DFT results

Compound  Symmetry  Theory  Vibrational entropy (50 K) [J/(mol K)]  Vibrational entropy (100 K) [J/(mol K)]  Vibrational entropy (200 K) [J/(mol K)]  Vibrational entropy (298 K) [J/(mol K)]  Vibrational entropy (600 K) [J/(mol K)]  Vibrational entropy (1000 K) [J/(mol K)]
Cs3AuO  P6_3/mmc  r2SCAN+rVV10  83.0  148.0  225.5  273.5  359.5  423.0
Ba5B4TeO14  P4/mnc  DFT-r2SCAN  62  175  370  521  852  1133
ZnMn3O7·3H2O  R-3  r2SCAN+U+rVV10  12  50  156  260  504  716
Ag2MnSb2S6  C2/m  DFT-r2SCAN  54  152  305  406  592  732
TcCl3  C2/m  r2SCAN+rVV10  10.0  32.8  78.8  112.8  178.8  228.8
TmCoO3  Pnma  r2SCAN+U  5.0  19.5  54.0  86.5  160.0  220.5
Sr2CuO2Br  R-3m  DFT-r2SCAN  25.8  72.6  144.0  194.4  291.6  366.6
Rb2CaH4  I4/mmm  DFT-r2SCAN  30.1  69.3  126.0  170.1  266.7  348.6